DFT results

Within r²SCAN, ZrNbAg (No. 129) is found to have a crystallographic density D_x of 8.41 g/cm3, an E_compound − E_competing phases of 8 meV/atom, a cohesive energy E_c of 5.07 eV per atom and a DOS at E_F of 0.83 per eV per atom. Within r2SCAN+rVV10, a-Zr20.1Hf7.8La4.1Ti2O66 (remark: a learned potential made the glass) is found to have a dens. of 6.564 g/cm3, a modulus of elasticity of 136.421 GPa, an average coordination number of the cations of 6.734, an average bond distance of 2.178 Å and a formation energy E_f of -3.687 eV per atom. Ni4Pd13Sn3 (No. 123) was studied in r²SCAN, where its crystallographic density D_x equals 11.05 g/cm3, its E_compound − E_competing phases equals 40 meV/atom, its cohesive energy E_c equals 4.36 eV per atom and its DOS at E_F equals 0.56 per eV per atom. Within r2SCAN+U, GaSnVO5 (No. 2) is found to have a crystallographic density D_x of 5.11 g/cm3 and an E_compound − E_competing phases of 48 meV/atom. Within r²SCAN, NaCl-type YTe is found to have a crystallographic density D_x of 6.14 g/cm3, a cohesive energy E_c of 4.71 eV per atom and a DOS at E_F of 0.573 per eV per atom. Fe6GaB2 (Immm) was studied in r²SCAN, where its crystallographic density D_x equals 7.58 g/cm3. Mg2VN3 (C2/m) was studied in r²SCAN, where its crystallographic density D_x equals 4.17 g/cm3 and its cohesive energy E_c equals 4.79 eV per atom. Within r²SCAN, AuRhSnS3 (No. 63) is found to have a crystallographic density D_x of 6.98 g/cm3.